The Sr–vacancy complex (SrLa–VO) in hexagonal lanthanum sesquioxide was studied in PBE0, where its E(0/+1) - E_VBM equals 4.24 eV, its E(−1/0) - E_VBM equals 4.73 eV and its E(−3/−1) - E_VBM equals 5.58 eV.
The C–Mg complex (CO–MgSi) in low quartz (silicon(IV) oxide) was studied in PBE0, where its complex binding energy for C_O× + Mg_Si′ → (C_O-Mg_Si)′ (energy released on pairing) equals 1.99 eV and its complex binding energy for C_O× + Mg_Si′′ → (C_O-Mg_Si)′′ (energy released on pairing) equals -0.59 eV.
Y2AgIn3 [Fmmm] was studied in r²SCAN, where its resistivity × MFP, worst axis equals 22.5 ×10⁻¹⁶ Ω m² and its degree of spin polarization of the current equals 11 %.
A neutral vacant Se site (VSe) in Na3SbSe3 [P213] (selenium chemical potential at its upper limit) was studied in r2SCAN+rVV10, where its formation energy E_f equals 2.3 eV.
Within r2SCAN shifted to the HSE06 gap, Ca2RuP4 [P21/c] is found to have a refractive index at 589 nm in a direction 9° from the a axis of 3.64, a RI at 589 nm (along b) of 3.58 and a refractive index n for 589 nm light polarised almost normal to the a–b plane of 3.97.
Within r2SCAN+U, 6H-perovskite Ba3CoSb2O9 (evaluated at temperature T = 300 K) is found to have a phononic part of the thermal conductivity for heat flow along the crystallographic a axis of 2.0 W m⁻¹ K⁻¹, a κL,b of 2.0 W m⁻¹ K⁻¹ and a c-axis lattice thermal conductivity of 2.0 W m⁻¹ K⁻¹.
Within r²SCAN, Hf2Zr3In3 [Immm] is found to have a bare Drude plasma energy of 2.68 eV, a minimum unscreened ħω_p over polarizations of 2.42 eV, a lowest volume plasmon energy Ep of 14.48 eV, a plasmonic figure of merit −ε′/ε″ at 633 nm of 0.00, a solar energy absorption of an opaque layer of 44 % and a T_lum (film thickness 10 nm) of 24 %.
face-centered cubic Au(100) on a cubic SnTe(100) substrate, fit 4 was studied in r2SCAN+rVV10 (remark: this method failed a lab check: work of separation), where its work of separation W_sep equals 1.28 J/m^2.